Computed values

We ran r²SCAN shifted to the HSE06 gap on Ba3InB9O18 (space group #176) and found that its RI at 589 nm (polarization ⊥ c) is 1.72 and its refractive index nc at 589 nm is 1.63.

We ran r²SCAN on a neutral osmium vacancy in Er8Os5Cu3 (space group #25) (remark: 4f moments left out) and found that its vacancy-induced change in total magnetic moment is 0.00 Bohr magnetons.

When orthorhombic Gd3NbO7(111) with a hexagonal BeO(11-20) overlayer is calculated with r²SCAN+rVV10, the work of separation W_sep is 1.48 J m-2, the shortest distance across the interface is 1.60 Å and the dipole-induced potential shift at the interface is 1.82 eV.

We ran r²SCAN+rVV10 with HSE06 band edges on the tetragonal K2HgO2(001)/tetragonal SnO2(100) heterojunction and found that its valence-band offset (K2HgO2 minus SnO2) is 2.46 eV and its conduction-band offset (K2HgO2 minus SnO2) is 2.89 eV.

We ran PBEsol on Li2AgF3 (space group #164) (P = 6 GPa) and found that its strong-absorption edge at α = 10 × 10⁴ cm⁻¹ is 3.800 eV, its spectral reflectance at 589 nm is 9.864 %, its real refractive index (589 nm) is 1.916, its imaginary part of the refractive index at 589 nm is 0.000, its real refractive index (193 nm) is 1.306 and its imaginary part of the refractive index at 193 nm is 0.673.

When Fr2NpS3 (space group #15) is calculated with r²SCAN+rVV10, the zz component of the Fr electric-field-gradient tensor in its principal axis system is 12.4 ×10²¹ V/m² and the electric field gradient asymmetry η at the francium nucleus is 0.79.

We ran PBEsol on ZnGeO3 (space group Amm2) and found that its minimum optical phonon frequency ω_min at the Γ point (imaginary modes negative) is 42.13 cm⁻¹.

When CsICl6 (space group #148) is calculated with PET-MAD-S 1.6 (machine-learned potential), the volume per atom is 32.1 A^3/atom.

When Na5CuO2Se (space group #123) is calculated with r²SCAN, the pressure derivative of the band gap is 63.1 meV/GPa, the calculated derivative of the band gap with respect to ln V is -2.47 eV, the calculated V(∂Eg^dir/∂V) is -2.85 eV and the bulk modulus (K) is 39.1 GPa.

When KNaCuCl3 (space group #63) is calculated with r²SCAN, the convex hull distance ΔE_hull is 17 meV per atom, the cohesive energy Ec is 3.25 eV atom⁻¹ and the mass per unit volume is 2.73 g cm⁻³.

When Sr3Ac2UP6 (space group #12) is calculated with r²SCAN+rVV10, the number of electrons in occupied 6d states per Ac atom is 2.0, the number of electrons in occupied 5f states per Ac atom is 0.4, the Ac 5f-band center vs. VBM (occupied states) is -2.28 eV, the number of electrons in occupied 6d states per U atom is 3.0, the number of electrons in occupied 5f states per U atom is 2.7 and the U 5f-band center vs. VBM (occupied states) is -0.65 eV.

We ran r²SCAN+U on TlCrF4 (space group #15) and found that its convex hull distance ΔE_hull is 0.0 meV per atom, its mass per unit volume is 6.30 g cm⁻³ and its SOC-corrected formation energy is -2.694 eV atom⁻¹.

When CaInAlCl2F4 (space group #5) is calculated with HSE06, the average electron effective mass is 1.46 m0.

We ran r²SCAN on the (110) surface of HfRh3B (space group Pm-3m) and found that its vacuum work function is 4.02 eV.

We ran PBEsol+DMFT on neutral antisite copper on the gallium sublattice in MnCu2Ga (space group #123) (32-atom supercell) and found that its largest local d moment surviving at long times in the paramagnet is 3.214 Bohr magnetons and its highest instantaneous on-site magnetic moment of the d electrons is 3.414 Bohr magnetons.

When Hg3GeSe2F6 (space group #164) is calculated with r²SCAN+rVV10, the electron effective mass for density of states calculations is 0.74 m0, the CB effective density of states at 300 K is 1.6e+19 per cm³, the energy separation to the next conduction band is 1.55 eV, the mh* is 2.6 m0, the hole density-of-states effective mass is 9.7 m0 and the effective valence band density of states (300 K) is 7.5e+20 per cm³.